{"formula": "SnSe2 (tin diselenide)", "sg": "I4/mcm", "xc": "rVV10", "conventional cell volume [Å³]": 324.2, "number of atoms in the cell": 12}